AuAl (#191) / HSE / cell volume (6 atoms): 116.0 Å³